Computed values

natrolite (Na2Al2Si3O10·2H2O) by r2SCAN => dimensionless Fröhlich coupling strength for electrons 2.56, electron polaron binding energy E_p 191 meV, electron polaron effective mass 0.87 m_0, effective longitudinal optical phonon frequency 72 meV